DFT results

At the r2SCAN meta-GGA level, orthorhombic CrGe2Zr [Pbam] shows an E above hull of 0.0 meV/atom, an atomization energy per atom of 4.72 eV atom⁻¹, a DOS(EF) of 0.55 per eV per atom, a Sommerfeld constant without mass enhancement of 5.20 mJ/(mol K²) and a density ρ of 7.22 g cm⁻³.
At the r2SCAN meta-GGA level, tetragonal Ir4MgSi3Y2 [P-4m2] shows an E above hull of 23 meV/atom, an atomization energy per atom of 6.27 eV atom⁻¹, a DOS(EF) of 0.59 per eV per atom, a Sommerfeld constant without mass enhancement of 13.9 mJ/(mol K²), a density ρ of 10.27 g cm⁻³ and a ΔHf (incl. SOC) of -1.008 eV atom⁻¹.
At the r2SCAN meta-GGA level, rhombohedral Ir9LaSc2 [R-3m] shows an E above hull of 66 meV/atom, an atomization energy per atom of 6.92 eV atom⁻¹, a DOS(EF) of 1.12 per eV per atom, a Sommerfeld constant without mass enhancement of 31.6 mJ/(mol K²), a density ρ of 15.8 g cm⁻³ and a ΔHf (incl. SOC) of -0.599 eV atom⁻¹.
According to r2SCAN+U, K3Cu2MnCl9 [P-3m1] has an E above hull of 27 meV/atom, a DOS(EF) of 0.16 per eV per atom, a Sommerfeld constant without mass enhancement of 5.7 mJ/(mol K²) and a density ρ of 2.96 g cm⁻³.
At the r2SCAN meta-GGA level, monoclinic Hf2Sc3Zr [P21/m] shows an E above hull of 26 meV/atom, an atomization energy per atom of 5.07 eV atom⁻¹, a DOS(EF) of 1.34 per eV per atom, a Sommerfeld constant without mass enhancement of 19.02 mJ/(mol K²), a density ρ of 6.87 g cm⁻³ and a ΔHf (incl. SOC) of 0.014 eV atom⁻¹.
According to r2SCAN+U, triclinic F6Mn3O2 [P-1] has an E above hull of 64 meV/atom, a DOS(EF) of 0.02 per eV per atom, a Sommerfeld constant without mass enhancement of 0.6 mJ/(mol K²) and a density ρ of 4.13 g cm⁻³.
At the r2SCAN meta-GGA level, rhombohedral ScYZn17 [R3m] shows an E above hull of 2 meV/atom, an atomization energy per atom of 1.99 eV atom⁻¹, a DOS(EF) of 0.22 per eV per atom, a Sommerfeld constant without mass enhancement of 9.9 mJ/(mol K²) and a density ρ of 7.17 g cm⁻³.
According to r2SCAN meta-GGA, triclinic Au3CuPd8 [P1] has an E above hull of 18 meV/atom, an atomization energy per atom of 3.97 eV atom⁻¹, a DOS(EF) of 1.07 per eV per atom, a Sommerfeld constant without mass enhancement of 30.4 mJ/(mol K²), a density ρ of 13.6 g cm⁻³ and a ΔHf (incl. SOC) of -0.066 eV atom⁻¹.
According to r2SCAN+rVV10, orthorhombic BiLa3Te2 [Cmmm] has an E above hull of 0.0 meV/atom, an atomization energy per atom of 5.05 eV atom⁻¹, a DOS(EF) of 0.52 per eV per atom, a Sommerfeld constant without mass enhancement of 7.32 mJ/(mol K²), a density ρ of 7.05 g cm⁻³ and a ΔHf (incl. SOC) of -1.670 eV atom⁻¹.
At the r2SCAN meta-GGA level, orthorhombic AlPtRh [Pnma] shows an E above hull of 9 meV/atom, an atomization energy per atom of 5.74 eV atom⁻¹, a DOS(EF) of 0.53 per eV per atom, a Sommerfeld constant without mass enhancement of 3.72 mJ/(mol K²), a density ρ of 12.83 g cm⁻³ and a ΔHf (incl. SOC) of -0.822 eV atom⁻¹.
At the r2SCAN meta-GGA level, tetragonal AuBi3Pd12 [P4/mmm] shows an E above hull of 0.0 meV/atom, an atomization energy per atom of 3.93 eV atom⁻¹, a DOS(EF) of 0.27 per eV per atom, a Sommerfeld constant without mass enhancement of 10.4 mJ/(mol K²), a density ρ of 12.98 g cm⁻³ and a ΔHf (incl. SOC) of -0.171 eV atom⁻¹.
At the r2SCAN meta-GGA level, monoclinic B10Er3Ni19 [C2/m] shows an E above hull of 0.0 meV/atom, a DOS(EF) of 0.51 per eV per atom, a Sommerfeld constant without mass enhancement of 38.4 mJ/(mol K²) and a density ρ of 8.93 g cm⁻³.
According to r2SCAN meta-GGA, orthorhombic CuLa2PdZn4 [Amm2] has an E above hull of 16 meV/atom, an atomization energy per atom of 3.19 eV atom⁻¹, a DOS(EF) of 0.40 per eV per atom, a Sommerfeld constant without mass enhancement of 7.44 mJ/(mol K²) and a density ρ of 7.57 g cm⁻³.
According to r2SCAN meta-GGA, Ta5GaSn2 [I4/mcm] has an E above hull of 21 meV/atom, an atomization energy per atom of 6.28 eV atom⁻¹, a DOS(EF) of 0.56 per eV per atom, a Sommerfeld constant without mass enhancement of 10.56 mJ/(mol K²), a density ρ of 13.9 g cm⁻³ and a ΔHf (incl. SOC) of -0.159 eV atom⁻¹.
According to r2SCAN meta-GGA, orthorhombic CaS3Sb [Pnma] has an E above hull of 104 meV/atom, an atomization energy per atom of 3.74 eV atom⁻¹, a DOS(EF) of 0.21 per eV per atom, a Sommerfeld constant without mass enhancement of 2.50 mJ/(mol K²), a density ρ of 3.90 g cm⁻³ and a ΔHf (incl. SOC) of -1.033 eV atom⁻¹.
At the r2SCAN+rVV10 level, monoclinic AlSe2TeY4 [P2/m] shows an E above hull of 78 meV/atom, an atomization energy per atom of 5.13 eV atom⁻¹, a DOS(EF) of 0.38 per eV per atom, a Sommerfeld constant without mass enhancement of 7.20 mJ/(mol K²), a density ρ of 5.34 g cm⁻³ and a ΔHf (incl. SOC) of -1.498 eV atom⁻¹.